Calculated properties

MS-B86bl predicts that TaNbMo10 [C2/m] (remark: doubtful: it includes the strain energy of another functional's geometry) has a mixing energy relative to NbMo5 and TaMo5 in the Cmmm structure of 0.077 meV per atom.